DFT results

1. Zn-In-O glass (cation ratio Zn:In = 70:30): r2SCAN+rVV10 (remark: a learned potential made the glass) κ_min (Cahill-Pohl, 300 K) 0.90 W m⁻¹ K⁻¹, Cahill-Pohl minimum thermal conductivity at high temperature 1.0 W m⁻¹ K⁻¹, longitudinal sound speed cL 4.94 km s⁻¹, shear wave speed 2.40 km s⁻¹
2. Ge–As–Sb–Te glass (22 at.% Ge, 29 at.% As, 10 at.% Sb and 39 at.% Te): r2SCAN+rVV10 (remark: a learned potential made the glass; its conductivities tend to be high) κ_min (Cahill-Pohl, 300 K) 0.29 W m⁻¹ K⁻¹, Cahill-Pohl minimum thermal conductivity at high temperature 0.30 W m⁻¹ K⁻¹, longitudinal sound speed cL 2.50 km s⁻¹, shear wave speed 1.38 km s⁻¹
3. SiLiBLaOx glass (Si:Li:B:La = 52:23:16:9): r2SCAN+rVV10 (remark: a learned potential made the glass) κ_min (Cahill-Pohl, 300 K) 0.97 W m⁻¹ K⁻¹, Cahill-Pohl minimum thermal conductivity at high temperature 1.1 W m⁻¹ K⁻¹, longitudinal sound speed cL 5.08 km s⁻¹, shear wave speed 2.78 km s⁻¹
4. (In0.52Ga0.48)2O3 glass: r2SCAN+rVV10 (remark: a learned potential made the glass) κ_min (Cahill-Pohl, 300 K) 0.95 W m⁻¹ K⁻¹, Cahill-Pohl minimum thermal conductivity at high temperature 1.1 W m⁻¹ K⁻¹, longitudinal sound speed cL 5.05 km s⁻¹, shear wave speed 2.63 km s⁻¹
5. amorphous B54N46 at 2.151 g/cm³: r2SCAN+rVV10 (remark: a learned potential made the glass) κ_min (Cahill-Pohl, 300 K) 1.7 W m⁻¹ K⁻¹, Cahill-Pohl minimum thermal conductivity at high temperature 2.7 W m⁻¹ K⁻¹, longitudinal sound speed cL 10.3 km s⁻¹, shear wave speed 5.86 km s⁻¹
6. TiHfAlOx glass (Ti:Hf:Al = 37:32:31): r2SCAN+rVV10 (remark: a learned potential made the glass) κ_min (Cahill-Pohl, 300 K) 1.1 W m⁻¹ K⁻¹, Cahill-Pohl minimum thermal conductivity at high temperature 1.3 W m⁻¹ K⁻¹, longitudinal sound speed cL 5.82 km s⁻¹, shear wave speed 2.99 km s⁻¹
7. Sn-Ga-In-O glass (cation ratio Sn:Ga:In = 65:29:6): r2SCAN+rVV10 (remark: a learned potential made the glass) κ_min (Cahill-Pohl, 300 K) 1.0 W m⁻¹ K⁻¹, Cahill-Pohl minimum thermal conductivity at high temperature 1.2 W m⁻¹ K⁻¹, longitudinal sound speed cL 5.54 km s⁻¹, shear wave speed 2.86 km s⁻¹
8. amorphous Zr35Al27Ti21Si17 oxide: r2SCAN+rVV10 (remark: a learned potential made the glass) κ_min (Cahill-Pohl, 300 K) 1.1 W m⁻¹ K⁻¹, Cahill-Pohl minimum thermal conductivity at high temperature 1.4 W m⁻¹ K⁻¹, longitudinal sound speed cL 6.11 km s⁻¹, shear wave speed 3.39 km s⁻¹
9. SiAlZrOx glass (Si:Al:Zr = 69:20:11): r2SCAN+rVV10 (remark: a learned potential made the glass) κ_min (Cahill-Pohl, 300 K) 1.0 W m⁻¹ K⁻¹, Cahill-Pohl minimum thermal conductivity at high temperature 1.2 W m⁻¹ K⁻¹, longitudinal sound speed cL 5.84 km s⁻¹, shear wave speed 3.46 km s⁻¹
10. ZrSiAlOx glass (Zr:Si:Al = 72:21:7): r2SCAN+rVV10 (remark: a learned potential made the glass) κ_min (Cahill-Pohl, 300 K) 1.1 W m⁻¹ K⁻¹, Cahill-Pohl minimum thermal conductivity at high temperature 1.3 W m⁻¹ K⁻¹, longitudinal sound speed cL 6.11 km s⁻¹, shear wave speed 3.19 km s⁻¹
11. InGeSnZnOx glass (In:Ge:Sn:Zn = 46:22:19:13): r2SCAN+rVV10 (remark: a learned potential made the glass) κ_min (Cahill-Pohl, 300 K) 0.92 W m⁻¹ K⁻¹, Cahill-Pohl minimum thermal conductivity at high temperature 1.0 W m⁻¹ K⁻¹, longitudinal sound speed cL 4.94 km s⁻¹, shear wave speed 2.51 km s⁻¹
12. Zn-In-Sn-O glass (cation ratio Zn:In:Sn = 46:35:19): r2SCAN+rVV10 (remark: a learned potential made the glass) κ_min (Cahill-Pohl, 300 K) 0.94 W m⁻¹ K⁻¹, Cahill-Pohl minimum thermal conductivity at high temperature 1.1 W m⁻¹ K⁻¹, longitudinal sound speed cL 5.13 km s⁻¹, shear wave speed 2.55 km s⁻¹
13. amorphous In91W9 oxide: r2SCAN+rVV10 (remark: a learned potential made the glass) κ_min (Cahill-Pohl, 300 K) 0.86 W m⁻¹ K⁻¹, Cahill-Pohl minimum thermal conductivity at high temperature 0.95 W m⁻¹ K⁻¹, longitudinal sound speed cL 4.77 km s⁻¹, shear wave speed 2.37 km s⁻¹
14. amorphous Ge19In11Se70: r2SCAN+rVV10 (remark: a learned potential made the glass; its conductivities tend to be high) κ_min (Cahill-Pohl, 300 K) 0.27 W m⁻¹ K⁻¹, Cahill-Pohl minimum thermal conductivity at high temperature 0.27 W m⁻¹ K⁻¹, longitudinal sound speed cL 2.25 km s⁻¹, shear wave speed 1.22 km s⁻¹
15. Ga–Ge–Se glass (13 at.% Ga, 25 at.% Ge and 62 at.% Se): r2SCAN+rVV10 (remark: a learned potential made the glass; its conductivities tend to be high) κ_min (Cahill-Pohl, 300 K) 0.33 W m⁻¹ K⁻¹, Cahill-Pohl minimum thermal conductivity at high temperature 0.33 W m⁻¹ K⁻¹, longitudinal sound speed cL 2.62 km s⁻¹, shear wave speed 1.47 km s⁻¹
16. aluminum silicon titanium oxide glass (Si/(Al+Si+Ti) = 0.16, Ti/(Al+Si+Ti) = 0.05): r2SCAN+rVV10 (remark: a learned potential made the glass) κ_min (Cahill-Pohl, 300 K) 1.4 W m⁻¹ K⁻¹, Cahill-Pohl minimum thermal conductivity at high temperature 1.8 W m⁻¹ K⁻¹, longitudinal sound speed cL 7.43 km s⁻¹, shear wave speed 4.18 km s⁻¹
17. amorphous Sb50As17Se24S9: r2SCAN+rVV10 (remark: a learned potential made the glass; its conductivities tend to be high) κ_min (Cahill-Pohl, 300 K) 0.29 W m⁻¹ K⁻¹, Cahill-Pohl minimum thermal conductivity at high temperature 0.30 W m⁻¹ K⁻¹, longitudinal sound speed cL 2.46 km s⁻¹, shear wave speed 1.34 km s⁻¹
18. TaGaTiOx glass (Ta:Ga:Ti = 38:37:25): r2SCAN+rVV10 (remark: a learned potential made the glass) κ_min (Cahill-Pohl, 300 K) 0.87 W m⁻¹ K⁻¹, Cahill-Pohl minimum thermal conductivity at high temperature 0.95 W m⁻¹ K⁻¹, longitudinal sound speed cL 4.55 km s⁻¹, shear wave speed 2.43 km s⁻¹
19. AlCaPOx glass (Al:Ca:P = 55:26:19): r2SCAN+rVV10 (remark: a learned potential made the glass) κ_min (Cahill-Pohl, 300 K) 1.2 W m⁻¹ K⁻¹, Cahill-Pohl minimum thermal conductivity at high temperature 1.4 W m⁻¹ K⁻¹, longitudinal sound speed cL 6.49 km s⁻¹, shear wave speed 3.55 km s⁻¹
20. amorphous Si60Al40 oxynitride with 5% N: r2SCAN+rVV10 (remark: a learned potential made the glass) κ_min (Cahill-Pohl, 300 K) 1.2 W m⁻¹ K⁻¹, Cahill-Pohl minimum thermal conductivity at high temperature 1.4 W m⁻¹ K⁻¹, longitudinal sound speed cL 6.53 km s⁻¹, shear wave speed 3.78 km s⁻¹
21. amorphous Zn74Mg26 oxide: r2SCAN+rVV10 (remark: a learned potential made the glass) κ_min (Cahill-Pohl, 300 K) 1.0 W m⁻¹ K⁻¹, Cahill-Pohl minimum thermal conductivity at high temperature 1.2 W m⁻¹ K⁻¹, longitudinal sound speed cL 5.50 km s⁻¹, shear wave speed 2.70 km s⁻¹
22. Sn–Sb–Se glass (5 at.% Sn, 17 at.% Sb and 78 at.% Se): r2SCAN+rVV10 (remark: a learned potential made the glass; its conductivities tend to be high) κ_min (Cahill-Pohl, 300 K) 0.25 W m⁻¹ K⁻¹, Cahill-Pohl minimum thermal conductivity at high temperature 0.25 W m⁻¹ K⁻¹, longitudinal sound speed cL 2.13 km s⁻¹, shear wave speed 1.13 km s⁻¹
23. SiAlPOx glass (Si:Al:P = 50:25:25): r2SCAN+rVV10 (remark: a learned potential made the glass) κ_min (Cahill-Pohl, 300 K) 1.0 W m⁻¹ K⁻¹, Cahill-Pohl minimum thermal conductivity at high temperature 1.2 W m⁻¹ K⁻¹, longitudinal sound speed cL 5.58 km s⁻¹, shear wave speed 3.41 km s⁻¹
24. Sn-In-O glass (cation ratio Sn:In = 64:36): r2SCAN+rVV10 (remark: a learned potential made the glass) κ_min (Cahill-Pohl, 300 K) 0.91 W m⁻¹ K⁻¹, Cahill-Pohl minimum thermal conductivity at high temperature 1.0 W m⁻¹ K⁻¹, longitudinal sound speed cL 5.02 km s⁻¹, shear wave speed 2.54 km s⁻¹